Calculated properties

Within PBEsol, orthorhombic Mo4NbW in Cmm2, No. 35 is found to have a lowest ω_opt(Γ) (< 0 if imaginary) of 68.45 cm^-1.